Calculated properties

Calculations on Ba1 O7 P2 Pd1 (space group C2/c) with r2SCAN+rVV10 yield a volume of the unit cell (44 atoms) of 618.2 Å³.
With DFT-LDA, we obtain for Kr (space group Fm-3m) a volume of the unit cell of 151.2 Å³, a number of atoms in the cell of 4 and a volume per atom of 37.79 Å³.
With rev-vdW-DF2, we obtain for Bi2Al2Te5 (space group P-3m1) a volume of the unit cell (9 atoms) of 268.1 Å³.
Calculations on I3 Ir1 (space group P-31m) with BEEF-vdW yield a volume of the unit cell of 301.3 Å³ and a number of formula units Z of 2.
Calculations on InTa2S4 (space group R-3m) with r2SCAN+rVV10 yield a volume of the unit cell (hexagonal axes, Z = 3) of 421.3 Å³ and a volume per atom of 20.06 Å³.
With HISS, we obtain for Co4 Hf1 Nb1 Si4 (space group Cmmm) a volume of the unit cell (Z = 2) of 249.5 Å³ and a volume per atom of 12.48 Å³.
Calculations on PtAu3 (space group C2/m) with HISS+SOC yield a volume of the unit cell of 133.4 Å³, a number of formula units Z of 2 and a volume per atom of 16.68 Å³.
Calculations on GeBiSbSe4 (space group I-4m2) with GGA-PBEsol yield a volume of the unit cell of 363.7 Å³ and a number of formula units Z of 2.
Calculations on Al2 C3 Zr5 (space group R-3m) with r²SCAN yield a volume of the unit cell (hexagonal axes, Z = 3) of 496.8 Å³ and a volume per atom of 16.56 Å³.
With EAM (force field), we obtain for Co1 Pt5 (space group Amm2) a volume of the unit cell of 173.6 Å³, a number of atoms in the cell of 12 and a volume per atom of 14.46 Å³.
Calculations on Hf2ReZn (space group Fm-3m) with r²SCAN yield a volume of the unit cell (Z = 4) of 282.9 Å³.
With GGA-PBEsol, we obtain for In3Se2 (space group C2/m) a volume of the unit cell of 259.8 Å³, a number of formula units Z of 2 and a volume per atom of 25.98 Å³.
Calculations on C2 Pb1 Si2 Sn1 (space group P3m1) with rev-vdW-DF2 yield a volume of the unit cell of 101.3 Å³ and a number of atoms in the cell of 6.
With r²SCAN, we obtain for Fe3 Ni12 Ru1 (space group P4/mmm) a volume of the unit cell (16 atoms) of 177.0 Å³.
Calculations on wurtzite BP (space group P63mc) with DFT-LDA yield a volume of the unit cell (4 atoms) of 45.35 Å³.
Calculations on rhombohedral perovskite CsGeI3 with HSE06+D3 yield a volume of the unit cell (hexagonal axes) of 607.4 Å³ and a number of atoms in the cell of 15.
With GGA-PBEsol, we obtain for ordered Cd0.125Mg0.875O (space group P3m1) a volume of the unit cell of 198.2 Å³, a number of atoms in the cell of 16 and a volume per atom of 12.39 Å³.
With PET-MAD-S 1.6 (machine-learned potential), we obtain for Ga5 P1 Sb4 (space group Imm2) a volume of the unit cell of 539.2 Å³, a number of formula units Z of 2 and a volume per atom of 26.96 Å³.
Calculations on Co1 Fe2 Ni3 (space group Cmmm) with EAM (force field) yield a volume of the unit cell of 134.3 Å³ and a number of atoms in the cell of 12.
Calculations on As2 Ge1 Pb1 (space group R3m) with PBE+D3(BJ) yield a volume of the unit cell (hexagonal axes, Z = 3) of 360.5 Å³.
Calculations on La1 Ni1 Rh1 Si2 (space group I-4m2) with GGA-PBEsol yield a volume of the unit cell (Z = 2) of 165.6 Å³.
With HSE, we obtain for LaTi2Al4 (space group I4/mmm) a volume of the unit cell of 270.3 Å³ and a number of formula units Z of 2.
Calculations on chalcopyrite LiInS2 (space group I-42d) with r2SCAN+rVV10 yield a volume of the unit cell of 359.4 Å³ and a number of formula units Z of 4.
Calculations on As1 B2 P1 (space group Pmc21) with GFN1-xTB (tight binding) yield a volume of the unit cell of 100.2 Å³, a number of formula units Z of 2 and a volume per atom of 12.53 Å³.
With r²SCAN, we obtain for O3 Si1 Zn1 (space group Cmme) a volume of the unit cell (Z = 4) of 278.6 Å³.
With r²SCAN, we obtain for B1 Na1 Se2 (space group C2/m) a volume of the unit cell of 425.0 Å³ and a number of formula units Z of 4.
With mBEEF, we obtain for CsRb3Pd2H8 (space group P-4) a volume of the unit cell of 321.1 Å³ and a number of formula units Z of 1.
With GGA-PBE, we obtain for CsCl-type TaMo a volume of the unit cell of 33.80 Å³ and a number of atoms in the cell of 2.
With PET-OMATPES (a learned potential that was trained on r2SCAN), at its own relaxed structure and not DFT's, we obtain for cubic BaF2 (space group Fm-3m) a volume of the unit cell of 236.4 Å³ and a number of formula units Z of 4.
With MACE-MPA-0 (machine-learned potential), we obtain for Ag1 Cl4 Li3 (space group I-42m) a volume of the unit cell (Z = 2) of 368.6 Å³ and a volume per atom of 23.04 Å³.
With r2SCAN+D3(BJ), we obtain for SiAsS (space group P-1) a volume of the unit cell (6 atoms) of 138.4 Å³.
With GGA-PBEsol, we obtain for BaSrTi2O6 (space group Cm) a volume of the unit cell of 246.5 Å³ and a number of atoms in the cell of 20.